Calculated properties

Formula  Space group  Theory  Remark  Magnetic moment [μB/formula unit]
Fe5Pd  P-3m1  WC  -  13.47
LiWOsGa  F-43m  r²SCAN  -  0.00
WSi15C16  I-43m  r²SCAN  -  0.00
Li4PbMnO6  C2  r2SCAN+U  -  0.00
Tc(NH3)2O(OH)2  C2  r2SCAN+rVV10  -  0.00
CdZnP4  Pc  r²SCAN  -  0.00
In2BiSb  Cmmm  r2SCAN+rVV10  -  0.00
FeRh4Ni  Pm  PBEsol  another spin order may be lower  4.50
Mn2P2S3Se3  R3  LDA  -  0.00
YCrO3  Pnma  r2SCAN+rVV10  -  0.00
ScPd5Be2  I4/mmm  PBEsol  -  0.00
Co3TiO8  P63mc  r2SCAN+U  -  0.00